formula	symmetry	case	method	remark	result
IGZO	Cmcm, No. 63	point defect In_{Ga}, at the chemical potential limit most favorable to the defect	r²SCAN with HSE06 band edges	-	charge-state 0 formation energy (EF at the VB maximum) 0.65 eV
VW	Pm-3m	-	SCAN	-	average volume per atom 14.2 A^3/atom
Cs₂P₂SO₅	Imm2, No. 44	biaxial ε∥ = +1%, (001) plane	HISS	-	computed bandgap 6.27 eV
K₃Cu₃W₂S₇	P2₁, No. 4	-	HSE06 hybrid DFT	-	computed bandgap 0.37 eV
LaAl₂Ge₂	P-3m1, No. 164	-	r2SCAN meta-GGA	-	CIELAB lightness L* 73; CIE 1976 a* coordinate 0.00; b* -5; C*ab 5
CrIr3	Pm-3m	-	BLYP	-	mean density of states in a window of roughly ±0.4 eV centred on EF 0.800 states/eV per atom; spin polarization P close to the Fermi level 35.66 %; largest local magnetic moment (spin contribution) 1.706 Bohr magnetons
LaCu₄Zn₂	I4/mmm, No. 139	-	r²SCAN+rVV10	-	compression modulus 106 GPa
K₃Nb₂Se₁₁	P2₁/c, No. 14	-	r²SCAN+rVV10	-	average volume per atom 28.2 A^3/atom
Sr3Ge2B6O16	P-1	(011) surface, ending in O over SrO, from the bulk band edges	r2SCAN meta-GGA	-	valence band maximum below the vacuum level 7.02 eV
V₅Ga₄	I4/mmm, No. 139	-	r²SCAN + spin-orbit coupling	-	net spin magnetization 0.09 T
Lu₂In₂GaN₅	R-3m, No. 166	-	r2SCAN meta-GGA	-	average volume per atom 12.3 A^3/atom
TiV₃S₈	P6₃mc, No. 186	-	r2SCAN meta-GGA	-	N_3d(EF) of Ti in states/(eV·Ti atom) 0.19; N_3d(EF) of V in states/(eV·V atom) 0.44; N_3p(EF) of S in states/(eV·S atom) 0.082
Zr₂FeIr₂CoAl₂	P-4m2, No. 115	-	PBEsol+DMFT	-	largest local d moment surviving at long times in the paramagnet 0.611 Bohr magnetons; maximum short-time (τ = 0) d-shell moment 1.696 Bohr magnetons; quasiparticle mass enhancement 1.887
NbAsS₅	P-1, No. 2	-	r²SCAN+rVV10	-	formation energy from the elements -0.57 eV/atom
HfRu₂B₂	I4/mmm, No. 139	-	BEEF-vdW	-	mean density of states in a window of roughly ±0.2 eV centred on EF 0.634 states/eV per atom
CsInZnSe₂	Cmme, No. 67	-	HSE06 hybrid DFT	-	computed bandgap 0.52 eV
Zn₁₅Ga	P-6m2, No. 187	-	r2SCAN meta-GGA	-	average volume per atom 14.8 A^3/atom
LaTi₂Pt₂	I4/mmm, No. 139	-	r2SCAN meta-GGA	-	formation energy from the elements -0.96 eV/atom
Ba₂Mg₇F₁₈	P-1, No. 2	-	HSE06 hybrid DFT	-	computed bandgap 9.63 eV
Zn₂Ti₃O₈	C2/m, No. 12	-	r2SCAN meta-GGA	-	conduction-band Fröhlich electron–phonon coupling constant 3.24; polaronic binding energy of a conduction electron 236 meV; electron polaron mass 3.3 m0; hole Fröhlich coupling constant 3.50; binding energy E_pol of a hole polaron 262 meV; effective mass of the hole polaron 4.7 m0
Ba2AlTeO6	R-3m	-	r2SCAN meta-GGA	-	band gap pressure coefficient -33.5 meV/GPa; computed V(dE_g/dV) 4.06 eV; computed volume deformation potential of the minimum direct band gap 3.40 eV; bulk modulus B 121 GPa
ScAsO₄·H₂O	P-1, No. 2	-	r2SCAN meta-GGA	-	Bader partial charge averaged over Sc sites 2.20 e; Bader partial charge averaged over H sites 0.64 e; Bader partial charge averaged over As sites 2.89 e; Bader partial charge averaged over O sites -1.27 e
a-In₁₉Sb₁₉Ge₁₃Se₄₉	-	-	r²SCAN+rVV10	a learned potential made the glass	mass density 5.376 g cm⁻³; Young's modulus 28.692 GPa; average coordination number 3.207; average bond length 2.672 Å; formation energy -0.282 eV/atom
Pnma Co2Si(100) on I-42m NiSi3P4(100)	-	-	r²SCAN+rVV10	-	shortest distance across the interface 2.09 Å; interface dipole -0.93 eV
La₄PtTe₂S	P2/m, No. 10	-	r²SCAN+rVV10	-	bulk resistivity times mean free path along the axis where the product is largest 55.8 ×10⁻¹⁶ Ω m²
CaYbNi₄	F-43m, No. 216	point defect Hᵢ	r2SCAN meta-GGA	-	H binding energy (one added atom) 0.32 eV; volume change on inserting one H atom 5.7 Å3; change in total magnetic moment of the cell on adding one H atom 0.39 Bohr magnetons
Mg2Cd2Te3I2	I-4m2	gap: HSE06, wavelength: 193, period: 100, width: 30, height: 150	r²SCAN with the gap of HSE06, with independent particles	-	optical constant n of the film at a wavelength of 193 nm 2.16; k_film(193 nm) 1.72
Ca2IrO4	Cmmm	(110) surface, ending in half a plane of Ca over O	r2SCAN meta-GGA	-	directionally averaged tensile surface stress -0.1 N/m
Fe₂Ni₂Pd₂Pt	C2/m, No. 12	-	r2SCAN meta-GGA	-	N_3d(EF) of Fe in states/(eV·Fe atom) 0.79; N_3d(EF) of Ni in states/(eV·Ni atom) 0.78; N_4d(EF) of Pd in states/(eV·Pd atom) 0.34; N_5d(EF) of Pt in states/(eV·Pt atom) 0.34
LaMg₂P₂	P-3m1, No. 164	-	DFT (PBEsol)	-	average volume per atom 21.8 A^3/atom
Sr₂PdPuO₆	R-3, No. 148	-	r²SCAN+U	-	distance to the convex hull 51 meV atom⁻¹; ρ 7.43 g cm⁻³
tetragonal BaZrN₂(001) on tetragonal AgIn₅Se₈(001)	-	-	r²SCAN+rVV10	-	interfacial work of separation 0.73 J/m2; shortest distance across the interface 2.12 Å; interface dipole -2.21 eV